DFT results

* chromium platinum boride CrPtB [Cmcm]: DFT-r2SCAN abs. cross section per particle volume (small sphere in water, 400–700 nm) 14 μm²/μm³, abs. cross section per particle volume (small sphere in water, 700–1350 nm) 3.1 μm²/μm³